Calculated properties

Q: What does DFT (r2SCAN) give for ScMg5Ag6 (space group Immm)?
A: The elastic modulus c44 is 45.8 GPa, the elastic modulus c55 is 14.3 GPa and the elastic modulus c66 is 50.8 GPa.

Task: estimate the r2SCAN+rVV10 result for CuNi2Ba2 (space group R-3m).
Answer: elastic modulus c11 92.8 GPa, elastic modulus c12 31.1 GPa, elastic modulus c13 2.9 GPa, elastic modulus c33 36.1 GPa, elastic modulus c44 -0.7 GPa and elastic modulus c14 -0.3 GPa

Task: estimate the DFT (r2SCAN) result for AgNdAs2 (space group Pnma).
Answer: elastic modulus c11 117 GPa, elastic modulus c12 53.3 GPa, elastic modulus c13 49.5 GPa, elastic modulus c22 154 GPa, elastic modulus c23 58.5 GPa and elastic modulus c33 142 GPa

Task: estimate the DFT (r2SCAN) result for CaTeO3 (space group P21).
Answer: elastic modulus c11 29.6 GPa, elastic modulus c12 15.5 GPa, elastic modulus c13 15.6 GPa, elastic modulus c22 97.7 GPa, elastic modulus c23 17.5 GPa and elastic modulus c33 81.2 GPa

Task: estimate the DFT (r2SCAN) result for Sr2ZnGa2 (space group C2/m).
Answer: elastic modulus c11 60.0 GPa, elastic modulus c12 30.1 GPa, elastic modulus c13 15.0 GPa, elastic modulus c22 69.8 GPa, elastic modulus c23 21.0 GPa and elastic modulus c33 76.8 GPa

Task: estimate the DFT (r2SCAN) result for CsAsBrF3 (space group P-1).
Answer: elastic modulus c45 -0.7 GPa, elastic modulus c46 -0.8 GPa and elastic modulus c56 0.1 GPa

Q: What does DFT (r2SCAN) give for LaYMn2Si2C (space group Cm)?
A: The elastic modulus c46 is 3.8 GPa.

Task: estimate the r2SCAN and HSE06 result for Na3GdC3O9 (space group Ama2).
Answer: elastic modulus c44 34.5 GPa, elastic modulus c55 29.2 GPa and elastic modulus c66 28.4 GPa

Q: What does r2SCAN+rVV10 give for Bi5SnCa2 (space group Cmmm)?
A: The elastic modulus c11 is 57.5 GPa, the elastic modulus c12 is 49.5 GPa, the elastic modulus c13 is 48.1 GPa, the elastic modulus c22 is 53.3 GPa, the elastic modulus c23 is 47.7 GPa and the elastic modulus c33 is 56.6 GPa.

Task: estimate the DFT (r2SCAN) result for Mn3S4 (space group P-1).
Answer: elastic modulus c24 6.5 GPa, elastic modulus c25 3.3 GPa, elastic modulus c26 -11.8 GPa, elastic modulus c34 -1.9 GPa, elastic modulus c35 3.7 GPa and elastic modulus c36 -5.5 GPa

Task: estimate the r2SCAN+rVV10 result for FeMo2O8(O2) (space group P-1).
Answer: elastic modulus c45 6.0 GPa, elastic modulus c46 5.4 GPa and elastic modulus c56 0.7 GPa

Q: What does r2SCAN+rVV10 give for Ca6Te5Se (space group C2/m)?
A: The elastic modulus c11 is 79.3 GPa, the elastic modulus c12 is 21.8 GPa, the elastic modulus c13 is 28.6 GPa, the elastic modulus c22 is 79.4 GPa, the elastic modulus c23 is 28.5 GPa and the elastic modulus c33 is 72.7 GPa.

Q: What does DFT (r2SCAN) give for Y3Sc (space group Imm2)?
A: The elastic modulus c44 is 27.3 GPa, the elastic modulus c55 is 26.7 GPa and the elastic modulus c66 is 28.3 GPa.

Q: What does DFT (r2SCAN) give for In8Ag3La3 (space group Immm)?
A: The elastic modulus c11 is 112 GPa, the elastic modulus c12 is 61.1 GPa, the elastic modulus c13 is 35.7 GPa, the elastic modulus c22 is 90.5 GPa, the elastic modulus c23 is 42.2 GPa and the elastic modulus c33 is 102 GPa.

Task: estimate the DFT (r2SCAN) result for Ho3Ga5O12 (space group Ia-3d).
Answer: elastic modulus c11 296 GPa, elastic modulus c12 124 GPa and elastic modulus c44 96.6 GPa

Task: estimate the r2SCAN+rVV10 result for C14H8CdN4O4 (space group P21/c).
Answer: elastic modulus c46 -10.7 GPa

Q: What does DFT (r2SCAN) give for Ni2Ti (space group I4/mmm) (remark: elastically unstable)?
A: The elastic modulus c11 is 195 GPa, the elastic modulus c12 is 231 GPa, the elastic modulus c13 is 141 GPa, the elastic modulus c33 is 295 GPa, the elastic modulus c44 is 76.1 GPa and the elastic modulus c66 is 121 GPa.

Q: What does DFT (r2SCAN) give for CoCr4V5 (space group P4/mmm)?
A: The elastic modulus c11 is 297 GPa, the elastic modulus c12 is 84.1 GPa, the elastic modulus c13 is 78.0 GPa, the elastic modulus c33 is 296 GPa, the elastic modulus c44 is 51.1 GPa and the elastic modulus c66 is 50.6 GPa.

Q: What does DFT (r2SCAN) give for RuNiY2 (space group P4/mmm)?
A: The elastic modulus c11 is 168 GPa, the elastic modulus c12 is 72.7 GPa, the elastic modulus c13 is 60.2 GPa, the elastic modulus c33 is 180 GPa, the elastic modulus c44 is 40.6 GPa and the elastic modulus c66 is 56.5 GPa.

Task: estimate the r2SCAN+rVV10 result for C10H16N2S2 (space group C2/c).
Answer: elastic modulus c46 2.8 GPa

Q: What does DFT (r2SCAN) give for Co3Si (space group Fm-3m)?
A: The elastic modulus c11 is 303 GPa, the elastic modulus c12 is 187 GPa and the elastic modulus c44 is 150 GPa.

Q: What does r2SCAN+U give for RbU(BO3)2 (space group R-3)?
A: The elastic modulus c11 is 133 GPa, the elastic modulus c12 is 28.1 GPa, the elastic modulus c13 is 31.6 GPa, the elastic modulus c33 is 32.3 GPa, the elastic modulus c44 is 12.3 GPa and the elastic modulus c14 is 4.0 GPa.

Task: estimate the DFT (r2SCAN) result for TaLaO4 (space group P21/c).
Answer: elastic modulus c11 177 GPa, elastic modulus c12 122 GPa, elastic modulus c13 115 GPa, elastic modulus c22 259 GPa, elastic modulus c23 157 GPa and elastic modulus c33 332 GPa

Task: estimate the DFT (r2SCAN) result for Sr2CaB2O6 (space group C2/m).
Answer: elastic modulus c44 23.0 GPa, elastic modulus c55 54.2 GPa, elastic modulus c66 47.4 GPa, elastic modulus c15 31.3 GPa, elastic modulus c25 -5.1 GPa and elastic modulus c35 -3.9 GPa

Task: estimate the r2SCAN+U and HSE06 result for BaCuFeF7 (space group Cc).
Answer: elastic modulus c44 36.9 GPa, elastic modulus c55 32.4 GPa, elastic modulus c66 25.0 GPa, elastic modulus c15 3.0 GPa, elastic modulus c25 -0.6 GPa and elastic modulus c35 8.3 GPa

Q: What does DFT (r2SCAN) give for Re6P13 (space group R-3)?
A: The elastic modulus c15 is -5.6 GPa.

Q: What does DFT (r2SCAN) give for V2MnSi (space group Ama2)?
A: The elastic modulus c11 is 326 GPa, the elastic modulus c12 is 55.2 GPa, the elastic modulus c13 is 49.7 GPa, the elastic modulus c22 is 325 GPa, the elastic modulus c23 is 81.2 GPa and the elastic modulus c33 is 327 GPa.

Task: estimate the DFT (r2SCAN) result for Ba2SrP2O8 (space group R-3m).
Answer: elastic modulus c11 132 GPa, elastic modulus c12 65.8 GPa, elastic modulus c13 48.9 GPa, elastic modulus c33 158 GPa, elastic modulus c44 41.3 GPa and elastic modulus c14 -7.9 GPa

Task: estimate the DFT (r2SCAN) result for Sn2AuAg2 (space group P-1).
Answer: elastic modulus c11 74.4 GPa, elastic modulus c12 44.1 GPa, elastic modulus c13 62.4 GPa, elastic modulus c22 111 GPa, elastic modulus c23 57.7 GPa and elastic modulus c33 115 GPa

Q: What does DFT (r2SCAN) give for RbHSO4 (space group P21/c)?
A: The elastic modulus c44 is 14.6 GPa, the elastic modulus c55 is 7.0 GPa, the elastic modulus c66 is 9.8 GPa, the elastic modulus c15 is -5.3 GPa, the elastic modulus c25 is 1.8 GPa and the elastic modulus c35 is -6.4 GPa.

Q: What does DFT (r2SCAN) give for β-LaSc3(BO3)4 (space group R32)?
A: The elastic modulus c11 is 295 GPa, the elastic modulus c12 is 160 GPa, the elastic modulus c13 is 106 GPa, the elastic modulus c33 is 180 GPa, the elastic modulus c44 is 44.9 GPa and the elastic modulus c14 is 33.9 GPa.

Q: What does DFT (r2SCAN) give for ErMoO4F (space group P21/c)?
A: The elastic modulus c46 is 4.7 GPa.